Q: What does DFT-PBEsol give for Ni2Fe in P2/m?
A: The unit-cell volume is 63.92 Å³ and the number of formula units Z is 2.

Task: estimate the DFT-r2SCAN result for ScNbN2 in R-3m.
Answer: conventional cell volume (hexagonal axes, Z = 6) 260.2 Å³ and volume per atom 10.84 Å³

Q: What does DFT-r2SCAN give for La3Au4In2 in C2/m?
A: The cell volume V (18 atoms) is 453.4 Å³ and the volume per atom is 25.19 Å³.

Q: What does r²SCAN+D3(BJ) give for BiSbAs2Se2 in C2/m?
A: The volume of the conventional unit cell is 651.7 Å³ and the number of atoms in the cell is 24.

Task: estimate the TM result for zinc-blende mercury selenide.
Answer: cell volume V 234.3 Å³, number of atoms in the cell 8 and volume per atom 29.29 Å³

Q: What does DFT-HSE06 give for CaRhP in P63/mmc?
A: The unit cell volume (6 atoms) is 116.4 Å³ and the volume per atom is 19.40 Å³.

Task: estimate the DFT-r2SCAN result for pyrochlore cadmium pyroantimonate.
Answer: volume of the conventional unit cell 1092 Å³ and number of atoms in the cell 88

Task: estimate the DFT-r2SCAN result for V5Mn6Si in Cmmm (remark: doubtful).
Answer: volume of the unit cell (24 atoms) 316.1 Å³ and volume per atom 13.17 Å³